First-principles data

compound; symmetry; theory; result
BaCoRuGe2; I-4m2; r2SCAN; density of states at the Fermi level 0.45 per eV per atom
MgZnSnF6; P312; r2SCAN with spin–orbit coupling; "hole-band spin splitting 0.00 meV; conduction-band spin splitting 0.00 meV; spin-splitting parameter α of the conduction band 0.07 eV Å"